Calculated properties

At the DFT-r2SCAN level, BeCr2O4 (space group Pnma) shows a volume of the unit cell of 252.8 Å³, a number of atoms in the cell of 28 and a volume per atom of 9.030 Å³.
At the PET-MAD-S 1.6 (machine-learned potential) level, anatase TiO$_{2}$ shows a cell volume (12 atoms) of 136.0 Å³ and a volume per atom of 11.34 Å³.
According to DFT (LDA), bcc Ta has a conventional cell volume (2 atoms) of 34.37 Å³ and a volume per atom of 17.18 Å³.
According to DFT-PBEsol, C15 LaPt2 (space group Fd-3m) has a unit cell volume of 465.0 Å³ and a number of formula units Z of 8.
At the DFT-PBEsol level, Ta$_{2}$W$_{3}$MoC$_{6}$ (space group No. 8) shows a unit cell volume (24 atoms) of 254.8 Å³.
At the DFT-PBEsol level, SnGe$_{7}$SeTe$_{7}$ (space group No. 8) shows a unit cell volume of 842.7 Å³, a number of atoms in the cell of 32 and a volume per atom of 26.34 Å³.
At the DFT-r2SCAN level, CdCu$_{3}$S$_{3}$Se (space group No. 25) shows a unit cell volume of 158.4 Å³ and a number of formula units Z of 1.
According to DFT-PBE, TaNb3As2P2 (space group Pmm2) has a cell volume V of 135.6 Å³ and a number of atoms in the cell of 8.
At the DFT-r2SCAN level, CuPt-ordered In2PAs (space group R3m) shows a cell volume (hexagonal axes, 12 atoms) of 323.7 Å³ and a volume per atom of 26.97 Å³.
According to DFT-PBEsol, Mg$_{12}$Ag$_{2}$AlGa (space group No. 65) has a volume of the unit cell of 654.7 Å³ and a number of formula units Z of 2.
According to DFT-r2SCAN, antiperovskite Y$_{3}$TlC has a cell volume (5 atoms) of 118.4 Å³.
According to DFT-r2SCAN, A15 Ta$_{3}$Sb has a cell volume V (8 atoms) of 146.3 Å³ and a volume per atom of 18.29 Å³.
According to MACE-MPA-0 (machine-learned potential), FeCu$_{2}$Al$_{4}$ (space group No. 160) has a conventional cell volume (hexagonal axes) of 579.8 Å³ and a number of atoms in the cell of 42.
At the r2SCAN+rVV10 level, Ac$_{2}$SbTe (space group No. 123) shows a unit-cell volume (4 atoms) of 151.6 Å³.
According to DFT-r2SCAN, CsLuTe2 (space group P63/mmc) has a unit-cell volume of 306.2 Å³ and a number of formula units Z of 2.
At the DFT-r2SCAN level, Gd$_{5}$Ge$_{3}$O (space group No. 193) shows a volume of the unit cell (Z = 2) of 400.7 Å³.
At the PET-OMAD-S (machine-learned potential) level, Pt$_{2}$Pd$_{2}$GeSi$_{3}$ (space group No. 6) shows a unit cell volume of 120.3 Å³, a number of atoms in the cell of 8 and a volume per atom of 15.03 Å³.
At the PET-OMat-S (machine-learned potential) level, Ni$_{2}$BiSb (space group No. 38) shows a cell volume V of 144.4 Å³ and a number of atoms in the cell of 8.
According to r2SCAN+U+rVV10, Cu$_{3}$Mo$_{2}$O$_{9}$ (space group No. 62) has a volume of the conventional unit cell of 751.5 Å³ and a number of atoms in the cell of 56.
At the DFT-PBEsol level, cubic BaTiO3 (space group Pm-3m) shows a volume of the conventional unit cell (Z = 1) of 62.57 Å³.
According to DFT-PBEsol, ZrV$_{2}$B$_{2}$ (space group No. 139) has a unit cell volume (Z = 2) of 113.8 Å³.
According to r2SCAN+U, Ca2LaMn4AmO12 (space group Pm) has a conventional cell volume (20 atoms) of 223.6 Å³.
According to PET-OMat-S (machine-learned potential), TaTi (space group Pm-3m) has a volume of the conventional unit cell of 35.06 Å³, a number of formula units Z of 1 and a volume per atom of 17.53 Å³.
At the DFT (LDA) level, GeS (space group No. 160) shows a volume of the unit cell (hexagonal axes) of 114.8 Å³ and a number of atoms in the cell of 6.
At the SevenNet-l3i5 (machine-learned potential) level, Li$_{2}$AgAsI$_{6}$ (space group No. 148) shows a unit cell volume (hexagonal axes, Z = 3) of 975.2 Å³ and a volume per atom of 32.51 Å³.
At the r2SCAN+rVV10 level, InMo$_{3}$Se$_{3}$ (space group No. 176) shows a cell volume V of 307.0 Å³ and a number of atoms in the cell of 14.
According to PET-MAD-S 1.6 (machine-learned potential), Ac$_{2}$NSeI (space group No. 12) has a conventional cell volume (Z = 4) of 627.7 Å³.
At the DFT-r2SCAN level, Ba$_{4}$Nb$_{14}$O$_{23}$ (space group No. 65) shows a cell volume of 1079 Å³ and a number of formula units Z of 2.
At the MACE-MPA-0 (machine-learned potential) level, InScZnO$_{4}$ (space group No. 160) shows a unit cell volume (hexagonal axes) of 275.0 Å³, a number of formula units Z of 3 and a volume per atom of 13.10 Å³.
According to DFT-r2SCAN, AuPdIn$_{2}$ (space group No. 6) has a cell volume (4 atoms) of 78.61 Å³.
At the DFT-PBE level, Sn2SSe (space group R-3m) shows a cell volume (hexagonal axes) of 315.2 Å³ and a number of formula units Z of 3.
According to PET-OMAD-S (machine-learned potential), ZrSi2O6 (space group C222) has a volume of the conventional unit cell (Z = 2) of 308.1 Å³.